Calculated properties

At the GFN1-xTB (tight binding) level, PbSi$_5$N$_8$ (Pm, No. 6) shows a unit cell volume (14 atoms) of 172.8 Å³ and a volume per atom of 12.34 Å³. According to SevenNet-l3i5 (machine-learned potential), zirconium titanium silicide (ZrTi$_3$Si$_4$) (Pmmm, No. 47) has a unit cell volume (8 atoms) of 125.3 Å³ and a volume per atom of 15.66 Å³. According to GGA-PBE, PtPdHf$_2$GeSi (Pmm2, No. 25) has a unit cell volume of 114.4 Å³, a number of formula units Z of 1 and a volume per atom of 19.07 Å³. According to r2SCAN+rVV10, L12 PtCo$_3$ has a unit cell volume (Z = 1) of 48.20 Å³. According to PET-OMat-S (machine-learned potential), intermetallic Ag$_2$Au$_3$Zn (P4/mmm, No. 123) has a unit cell volume of 103.8 Å³ and a number of atoms in the cell of 6. According to PET-MAD-S 1.6+D3(BJ) (machine-learned potential), Zn$_2$Be$_2$Se$_3$S (Cm, No. 8) has a unit cell volume of 298.9 Å³ and a number of atoms in the cell of 16. According to HSE06 hybrid DFT, Ba$_2$NaO$_6$At (Fm$\bar{3}$m, No. 225) has a unit cell volume (Z = 4) of 613.1 Å³. According to r2SCAN+rVV10, WCu$_6$SiSe$_8$ (F$\bar{4}$3m, No. 216) has a unit cell volume of 1339 Å³ and a number of atoms in the cell of 64. According to LAK, Al$_8$GaInAs$_8$Sb$_2$ (Pm, No. 6) has a unit cell volume of 511.3 Å³, a number of atoms in the cell of 20 and a volume per atom of 25.57 Å³. According to r2SCAN meta-GGA, ThBPO3N2 (P2_1/c) has a unit cell volume (Z = 4) of 358.4 Å³. According to GGA-PBEsol, Mg2ZnCdS3Se (Amm2) has a unit cell volume of 368.2 Å³ and a number of formula units Z of 2. According to r2SCAN+rVV10, Bi$_4$Se$_5$S (C2/m, No. 12) has a unit cell volume of 594.4 Å³ and a number of formula units Z of 2.